First-principles data

MoPd12Au3 [P4/mmm]; r2SCAN meta-GGA; ΔE_hull: 21 meV/atom; cohesive energy (E_coh): 4.14 eV atom⁻¹; total density of states (TDOS) at EF: 0.89 per eV per atom; unenhanced Sommerfeld coefficient γ: 33.4 mJ/(mol K²); ρ_calc: 13.26 g/cm³; formation energy with SOC: -0.077 eV atom⁻¹
Y2Se [Cmcm]; r²SCAN+rVV10; ΔE_hull: 13 meV/atom; cohesive energy (E_coh): 5.14 eV atom⁻¹; total density of states (TDOS) at EF: 0.67 per eV per atom; unenhanced Sommerfeld coefficient γ: 4.74 mJ/(mol K²); ρ_calc: 5.15 g/cm³
MnHfSe4 [P2/m]; r²SCAN+rVV10; phonon entropy Sph(50 K): 28.8 J/(mol K); phonon entropy Sph(100 K): 81.6 J/(mol K); phonon entropy Sph(200 K): 165.6 J/(mol K); phonon entropy Sph(298 K): 220.8 J/(mol K); phonon entropy Sph(600 K): 322.8 J/(mol K); phonon entropy Sph(1000 K): 399.0 J/(mol K)
Cu5AgAu4 [Pmmm]; r2SCAN meta-GGA; ΔE_hull: 32 meV/atom; cohesive energy (E_coh): 3.63 eV atom⁻¹; total density of states (TDOS) at EF: 0.28 per eV per atom; unenhanced Sommerfeld coefficient γ: 6.6 mJ/(mol K²); ρ_calc: 13.89 g/cm³; formation energy with SOC: -0.034 eV atom⁻¹
Ni5Ag2Sb [I4/mmm]; PBEsol+DMFT; electronic specific-heat coefficient γ: 22.824 mJ/(mol K²)
Ce2HfVN5 [Cmc2_1]; r2SCAN meta-GGA; ΔE_hull: 58 meV/atom; cohesive energy (E_coh): 6.39 eV atom⁻¹; total density of states (TDOS) at EF: 0.49 per eV per atom; unenhanced Sommerfeld coefficient γ: 10.44 mJ/(mol K²); ρ_calc: 8.33 g/cm³; formation energy with SOC: -1.624 eV atom⁻¹
Rb2Li2GeO4 [P-1]; r2SCAN meta-GGA; phonon entropy Sph(50 K): 27.9 J/(mol K); phonon entropy Sph(100 K): 73.8 J/(mol K); phonon entropy Sph(200 K): 153.9 J/(mol K); phonon entropy Sph(298 K): 218.7 J/(mol K); phonon entropy Sph(600 K): 354.6 J/(mol K); phonon entropy Sph(1000 K): 464.4 J/(mol K)
TiPb2S3Se3 [P3m1]; PBEsol+DMFT; electronic specific-heat coefficient γ: 2.457 mJ/(mol K²)